Q: What does DFT (r2SCAN) give for potassium copper gallium fluoride (KCuGaF₆) (space group P4̄2₁m)?
A: The total spin moment per formula unit is 0.00 μB.

Q: What does DFT (r2SCAN) give for calcium zinc antimonide (Ca₃Zn₃Sb₄) (space group I4̄3d)?
A: The total spin moment per formula unit is 0.00 μB.

Task: estimate the DFT (r2SCAN) result for Ca₆GeO₈ (space group Fm3̄m).
Answer: total spin moment per formula unit 0.00 μB

Q: What does DFT (PBEsol) give for SnNiRhPrSb (space group P4/nmm) (remark: another spin order may be lower)?
A: The total spin moment per formula unit is 2.33 μB.

Q: What does DFT (r2SCAN) give for lithium yttrium germanide (Li₄Y₃Ge₄) (space group Immm)?
A: The total spin moment per formula unit is 0.00 μB.

Task: estimate the DFT (r2SCAN) result for Zr₂Zn₂Sn intermetallic (space group Cmmm).
Answer: total spin moment per formula unit 0.00 μB

Task: estimate the r²SCAN+U+rVV10 result for V₂Y₂Si₃O₁₂ (space group I4₁/acd).
Answer: total spin moment per formula unit 0.00 μB

Task: estimate the DFT (r2SCAN) result for GeB2O4 (space group R-3).
Answer: total spin moment per formula unit 0.00 μB

Q: What does DFT (r2SCAN) give for platinum zirconium oxide (Pt₂ZrO₆) (space group P4₂/mnm)?
A: The total spin moment per formula unit is 0.00 μB.

Task: estimate the DFT (r2SCAN) result for U₃Pt₄Ga₂ intermetallic (space group C2/m).
Answer: total spin moment per formula unit 0.00 μB

Q: What does DFT (r2SCAN) give for LiYGe (space group F-43m)?
A: The total spin moment per formula unit is 0.00 μB.

Task: estimate the DFT (PBEsol) result for hafnium chromium nitride (HfCrN₂) (space group P4/mmm) (remark: another spin order may be lower).
Answer: total spin moment per formula unit 2.86 μB

Task: estimate the DFT (PBEsol) result for bismuth chromium cobalt oxide (Bi₂CrCoO₆) (space group P4mm) (remark: another spin order may be lower).
Answer: total spin moment per formula unit 2.96 μB

Q: What does DFT (r2SCAN) give for ZrNbC2 (space group R-3m)?
A: The total spin moment per formula unit is 0.00 μB.

Task: estimate the DFT (r2SCAN) result for K3NaCd2F9 (space group P-3m1).
Answer: total spin moment per formula unit 1.00 μB

Q: What does DFT (r2SCAN) give for LaCoGa intermetallic (space group Pnma)?
A: The total spin moment per formula unit is 0.00 μB.